formula	space group	case	functional	result
C₁₀H₉AgF₃N₃O₃S(11̄2) surface	P1̄	2 F termination above H (out of 4 H), H, C (out of CONH), C (out of C₄ON), CF, ON (out of CONS), a half layer of C₄H₆, CS (out of CONS), C, C₃ON (out of C₄ON), ONH (out of CONH), Ag, 3 H (out of 4 H) and 2 F	r2SCAN+rVV10	displacement of surface fluorine atoms away from the middle of the slab 0.09 Å
C₃Er₂Mo₂(001) surface	C2/m	Mo termination above C	r2SCAN	displacement of surface molybdenum atoms away from the middle of the slab -0.15 Å
Nd2Te3	Pnma	(101) surface, ending in Te over Te and NdTe	r2SCAN+rVV10	displacement of surface tellurium atoms away from the middle of the slab 0.06 Å
AgCoF₃(101̄4) surface	R3̄c	F termination above AgCoF	r2SCAN+U	displacement of surface fluorine atoms away from the middle of the slab -0.31 Å
Al₂BiLaO₆(130) surface	Imm2	a half layer of LaO termination above O	r2SCAN	displacement of surface oxygen atoms away from the middle of the slab -0.06 Å; displacement of surface lanthanum atoms away from the middle of the slab -0.19 Å
O₅Sc₅Si(010) surface	C2/m	O5Sc5Si termination above O5Sc5Si	r2SCAN	displacement of surface oxygen atoms away from the middle of the slab -0.25 Å; displacement of surface silicon atoms away from the middle of the slab 0.52 Å
MgNZr₂(101̄4) surface	R3̄m	Zr termination above MgN	r2SCAN	displacement of surface zirconium atoms away from the middle of the slab -0.18 Å
GaO₃Rh(0001) surface	R3̄	Ga termination above 3 O	r2SCAN	displacement of surface gallium atoms away from the middle of the slab -0.72 Å
Al₃Ca₂Cu₂(201̄) surface	C2/m	a half layer of Ca termination above Al	r2SCAN	displacement of surface calcium atoms away from the middle of the slab -0.12 Å
H₂O₅V₂(201̄) surface	C2/m	a half layer of O termination above H	r2SCAN+U+rVV10	displacement of surface oxygen atoms away from the middle of the slab 0.17 Å
Au₂RhSc(111) surface	P4/mmm	Au2RhSc termination above Au2RhSc	r2SCAN	displacement of surface scandium atoms away from the middle of the slab -0.07 Å; displacement of surface rhodium atoms away from the middle of the slab -0.11 Å; displacement of surface gold atoms away from the middle of the slab 0.08 Å
O₁₂S₃V(011̄) surface	P1̄	O termination above 2 O, S, O, VO, O, O, O and S	r2SCAN+rVV10	displacement of surface oxygen atoms away from the middle of the slab 0.02 Å
C₄Cr₄Y(001) surface	I4/m	C4Cr4Y termination above C4Cr4Y	r2SCAN	displacement of surface yttrium atoms away from the middle of the slab -0.14 Å; displacement of surface chromium atoms away from the middle of the slab -0.04 Å; displacement of surface carbon atoms away from the middle of the slab -0.02 Å
BaFeKO₃(010) surface	Cmce	K termination above O	r2SCAN+U	displacement of surface potassium atoms away from the middle of the slab -0.09 Å
AlCr₃(110) surface	Pm3̄n	a half layer of Al termination above 2 Cr	r2SCAN	displacement of surface aluminum atoms away from the middle of the slab -0.06 Å
BaP₄Te₂(101) surface	Pnma	a half layer of Te termination above Ba	r2SCAN+rVV10	displacement of surface tellurium atoms away from the middle of the slab -0.40 Å
Co₆Ge₆Hf(101̄1) surface	P6/mmm	a half layer of Hf termination above Ge	r2SCAN	displacement of surface hafnium atoms away from the middle of the slab -0.36 Å
calcium ferrite-type Al₂MgO₄(201) surface	Pnma	Al termination above O	r2SCAN	displacement of surface aluminum atoms away from the middle of the slab -0.05 Å
C₂₄H₃₂CuN₄O₆(100) surface	P1̄	H (out of CH₃) termination above H (out of CH₂), CH (out of CH₂), H, CO, CH₂ (out of CH₃) and H	r2SCAN+rVV10	displacement of surface hydrogen atoms away from the middle of the slab 0.00 Å
Mg2Mn(PO4)2	P21/c	(011) surface, ending in O over Mg, O, P and O	r2SCAN+U	displacement of surface oxygen atoms away from the middle of the slab -0.12 Å
FeK₃O₄(001) surface	Pnma	K₂O termination above O	r2SCAN+U	displacement of surface oxygen atoms away from the middle of the slab 0.08 Å
BiFMoO₄(001) surface	C2/m	Bi termination above O₂F	r2SCAN	displacement of surface bismuth atoms away from the middle of the slab -0.09 Å
Pd₂Zr(001) surface	I4/mmm	Pd termination above Zr	r2SCAN	displacement of surface palladium atoms away from the middle of the slab -0.03 Å
B20 PtAl	P213	(110) surface, ending in Al over PtAl	r2SCAN	displacement of surface aluminum atoms away from the middle of the slab -0.20 Å